DFT results

crystal; symmetry; theory; result
Na3MnCl5; I4/mcm; PET-OMat-S (machine-learned potential); "unit cell volume 898.5 Å³; number of atoms in the cell 36"
monoclinic Ba₁₂Sr₄Ca₇BeMo₈O₄₈; Cm; hybrid DFT (HSE06); "unit cell volume 2304 Å³; number of formula units Z 2; volume per atom 14.40 Å³"
orthorhombic C₁₀H₄F₂O₂Se; Pnma; optPBE-vdW; "unit cell volume 890.5 Å³; number of atoms in the cell 76"
cubic Si₄Ge₃C; P4̄3m; DFT (PBE); unit cell volume (Z = 1) 147.5 Å³
rhombohedral Mg₂SiGeSe₆; R3; rMS-RPBEl; "unit cell volume (hexagonal axes) 670.5 Å³; number of atoms in the cell 30; volume per atom 22.35 Å³"
T2-MgAl₂C₂; P3̄m1; DFT (PBEsol); unit cell volume (5 atoms) 56.93 Å³
cubic Cr₄SnS₈; F4̄3m; DFT (r2SCAN); unit cell volume (Z = 4) 1042 Å³
trigonal Sc₂MnOs₂Sn; P3̄m1; MACE-MPA-0 (machine-learned potential); unit cell volume (6 atoms) 100.4 Å³
tetragonal VGeSi; I4mm; DFT-LDA; unit cell volume (6 atoms) 78.42 Å³
rhombohedral Bi₂Te₃; R3̄m; PET-OMAD-S+D3(BJ) (machine-learned potential); "unit cell volume (hexagonal axes, Z = 3) 473.2 Å³; volume per atom 31.55 Å³"
orthorhombic Ti₃GaC; Cmcm; DFT (r2SCAN); unit cell volume (20 atoms) 280.9 Å³
Co6Zn2CSe; P4/mmm; DFT (PBEsol); unit cell volume (Z = 1) 126.2 Å³
monoclinic W₃MoSe₄Te₃S; Pm; PBE+D3(BJ); "unit cell volume 252.8 Å³; number of atoms in the cell 12"
rhombohedral MgZr₂N; R3m; DFT (PBEsol); "unit cell volume (hexagonal axes) 212.9 Å³; number of formula units Z 3; volume per atom 17.75 Å³"
hexagonal Li₂CuN; P6₃/mmc; r2SCAN+rVV10; "unit cell volume 84.56 Å³; number of formula units Z 2"
monoclinic NbWAsP₃; Cm; rev-vdW-DF2; unit cell volume (Z = 2) 193.3 Å³